[DFT (r2SCAN)] tetragonal Mg₂AgAu₉ (space group P4/mmm): calculated band gap with spin-orbit coupling = 0.00 eV
[r2SCAN+rVV10] monoclinic Ba₃Ag₂Bi₄ (space group C2/m): calculated band gap with spin-orbit coupling = 0.00 eV
[DFT (r2SCAN)] zeta-Cu₁₀Sn₃ (space group P6₃/m): calculated band gap with spin-orbit coupling = 0.00 eV
[DFT (r2SCAN)] Zr3Au2 (space group P4/mmm): calculated band gap with spin-orbit coupling = 0.00 eV